Simulation summary

At the DFT (r2SCAN) level, Sr2ZnRhO6 [I4/m] shows a mean spins with what they induce (Rh) of 2.88 μB.

According to DFT (r2SCAN), BaSi(PO4)2 [C2/m] has an energy above hull of 0.0 meV/atom, a cohesive energy of 5.85 eV/atom and a density of 3.93 g/cm³.

According to HISS, PdAu2Zn6(100) surface [C2/m] (8.3 Å thick) has a computed band gap of 0.00 eV.

At the r2SCAN+SOC level, β-MoTe2 (remark: The undoped crystal's own electrons and holes change the coefficient by 10 μV/K or more up to 10²⁰ per cm³ at 300 K, up to 10²¹ at 600 K and up to 10²¹ at 900 K, and the second set's often at heavier doping and lower temperature too. Those values, of which some even have their sign reversed, hang on the overlap, and on giving electrons and holes the same relaxation time. r2SCAN can close a real gap. HSE06 gives these bands no gap) shows a undoped conductivity over relaxation time (third, 300 K) of 6.5 ×10¹⁸ per Ω m s, a undoped conductivity over relaxation time (third, 600 K) of 8.0 ×10¹⁸ per Ω m s and a undoped conductivity over relaxation time (third, 900 K) of 9.4 ×10¹⁸ per Ω m s.